Q: What does r2SCAN+D3 give for Ta<sub>3</sub>SeI<sub>7</sub> (P3m1)?
A: The layer exfoliation energy is 20.0 meV Å⁻².

Task: estimate the r2SCAN+rVV10 result for YPoCl (Pmmn).
Answer: layer exfoliation energy 13.0 meV Å⁻²

Q: What does r2SCAN+D4 give for bulk Janus 2H-MoSeS?
A: The layer exfoliation energy is 21.4 meV Å⁻².

Q: What does r2SCAN+rVV10 give for 3R-ZrCl<sub>2</sub>?
A: The layer exfoliation energy is 16.4 meV Å⁻², the monolayer ionization potential is 4.20 eV, the net sheet magnetisation of a free-standing layer is 0 μB per nm², the calculated difference between the minimum direct gap and the fundamental band gap of the freestanding monolayer is 0.60 eV and the calculated band gap shift of the free-standing single layer relative to the bulk is 0.17 eV.

Q: What does vdW-DF-cx give for LiSnN (P3m1)?
A: The layer exfoliation energy is 63.9 meV Å⁻².

Task: estimate the r2SCAN+rVV10 result for 1T-SiTe2 (P-3m1).
Answer: layer exfoliation energy 18.6 meV Å⁻²

Q: What does r2SCAN+rVV10 give for trigonal IrTe<sub>2</sub>?
A: The layer exfoliation energy is 47.4 meV Å⁻² and the E<sub>exf</sub> (no vdW term) is 27.0 meV Å⁻².

Q: What does r2SCAN+rVV10 give for Cd<sub>7</sub>Se<sub>6</sub>Cl<sub>2</sub> (P-4m2)?
A: The layer exfoliation energy is 17.5 meV Å⁻².

Task: estimate the r2SCAN+D4 result for the platinum telluride Pt<sub>2</sub>Te<sub>3</sub> (Pmmn).
Answer: layer exfoliation energy 17.5 meV Å⁻²

Q: What does r2SCAN+rVV10 give for CdSb<sub>2</sub>S<sub>3</sub>I<sub>2</sub> (C2/m)?
A: The layer exfoliation energy is 18.4 meV Å⁻².

Task: estimate the r2SCAN+rVV10 result for the lithium cadmium iodide LiCdI<sub>3</sub> (Pm).
Answer: layer exfoliation energy 13.1 meV Å⁻²

Q: What does r2SCAN+D4 give for orthorhombic GeS (orbitals: Ge S)?
A: The layer exfoliation energy is 26.8 meV Å⁻², the monolayer VBM Ge(s) fraction is 15 %, the monolayer VBM Ge(p) fraction is 23 %, the monolayer VBM S(s) fraction is 1 %, the monolayer VBM S(p) fraction is 60 % and the Ge s contribution to the monolayer conduction band minimum is 3 %.

Task: estimate the vdW-DF3-opt2 result for the actinium bismuth bromide Ac<sub>2</sub>BiBr<sub>2</sub> (R-3m).
Answer: layer exfoliation energy 13.3 meV Å⁻²

Task: estimate the r2SCAN+rVV10 result for TlOBr (Pmmn).
Answer: layer exfoliation energy 14.2 meV Å⁻²

Task: estimate the optB86b-vdW result for Cd(NH<sub>3</sub>)I<sub>2</sub> (Cm).
Answer: layer exfoliation energy 40.1 meV Å⁻²

Q: What does r2SCAN+rVV10 give for the copper rhenium oxide CuReO<sub>4</sub> (C2/c)?
A: The layer exfoliation energy is 27.3 meV Å⁻².